Computed values

r²SCAN+U+rVV10 gives NiCu2CsBr8 [C2/m, monoclinic] a total spin moment per formula unit of 0.87 μB.

DFT (LDA) predicts that HNiO2 [C2/m, monoclinic] has a total spin moment per formula unit of 0.00 μB.

DFT-r2SCAN predicts that Al4CO4 [Cmc21] has a total spin moment per formula unit of 0.00 μB.

r²SCANh gives Zn2Na2Si2O7 [Ama2, orthorhombic] a total spin moment per formula unit of 0.00 μB.

MVS gives FeSCl [C2/m, monoclinic] (remark: another spin order may be lower) a total spin moment per formula unit of 3.62 μB.

r²SCAN+rVV10 predicts that vanadium tetrachloride (VCl4) [P2/m, monoclinic] has a total spin moment per formula unit of 0.00 μB.

r²SCAN+rVV10 predicts that CsBr2F [P4/nmm] has a total spin moment per formula unit of 0.00 μB.

WC gives manganese bismuth (MnBi) [P6_3/mmc, hexagonal] a total spin moment per formula unit of 3.50 μB.

r²SCAN+rVV10 predicts that VFeF8 [C2/m, monoclinic] has a total spin moment per formula unit of 0.00 μB.

r²SCAN+rVV10 predicts that Sn3InTe4 [P4/mmm, tetragonal] has a total spin moment per formula unit of 0.00 μB.

r²SCAN+rVV10 gives Ac2PbI2 [P-3m1, trigonal] a total spin moment per formula unit of 0.00 μB.

GAM predicts that Mn3NbTaTi [I4/mmm, tetragonal] (remark: another spin order may be lower) has a total spin moment per formula unit of 0.74 μB.

DFT-r2SCAN gives CuCoFeF6 [P321] (remark: another spin order may be lower) a total spin moment per formula unit of 2.42 μB.

r²SCAN+rVV10 gives BiIn3Te [P2_1/m, monoclinic] a total spin moment per formula unit of 0.00 μB.

DFT-r2SCAN gives PuMgCsF6 [Imma, orthorhombic] a total spin moment per formula unit of 5.00 μB.

PBEsol+SOC gives GaZnGd [P6_3/mmc, hexagonal] a total spin moment per formula unit of 7.20 μB.

r²SCAN+U predicts that Np3YRb2O12 [P-1, triclinic] has a total spin moment per formula unit of 0.00 μB.

DFT-PBE gives Mn2PbBaO6 [P-6m2, hexagonal] (remark: another spin order may be lower) a total spin moment per formula unit of 6.0 μB.

r²SCAN+U predicts that InMoO4 [Cmmm] (remark: the magnetic order is undecided) has a total spin moment per formula unit of 1.00 μB.

r²SCAN+rVV10 gives gamma-indium(III) selenide [P6_1, hexagonal] a total spin moment per formula unit of 0.00 μB.

r²SCANh gives MgMoN2 [P63/mmc] a total spin moment per formula unit of 0.00 μB.

DFT-HSE06 gives SrLa2Y2O7 [Cmc21] a total spin moment per formula unit of 0.00 μB.

DFT-r2SCAN predicts that Pd3NiFe12 [Pm-3m, cubic] (remark: another spin order may be lower) has a total spin moment per formula unit of 37.17 μB.

HSE06+D3 predicts that Mo4Au2S9 [P2_1, monoclinic] has a total spin moment per formula unit of 0.00 μB.

DFT-PBE gives manganese nickel nitride (Mn3NiN) [P4/mmm, tetragonal] a total spin moment per formula unit of 4.66 μB.

DFT-r2SCAN gives AgLaTe2 [P-3m1, trigonal] a total spin moment per formula unit of 0.00 μB.

DFT-r2SCAN predicts that Fe2BaGe2 [I4/mmm, tetragonal] has a total spin moment per formula unit of 0.00 μB.

DFT-r2SCAN predicts that GaNi14Cr [P4/mmm, tetragonal] has a total spin moment per formula unit of 5.26 μB.

r²SCAN+rVV10 gives MgSiAsP [Pmc2_1, orthorhombic] a total spin moment per formula unit of 0.00 μB.

AM05 gives Sr2HfRuO6 [I4/m] a total spin moment per formula unit of 2.00 μB.

PW91 predicts that cubic double perovskite strontium chromium rhenium oxide (remark: doubtful) has a total spin moment per formula unit of 1.0 μB.

DFT-r2SCAN gives ZrSi2N4 [P-3m1, trigonal] a total spin moment per formula unit of 0.00 μB.